Computed values

Hf<sub>24</sub>PbSi<sub>7</sub>O<sub>64</sub> (space group P-42m) was studied in r2SCAN, where its decomposition energy (negative if stable) equals 71 meV/atom and its cohesive energy E<sub>c</sub> equals 7.36 eV per atom.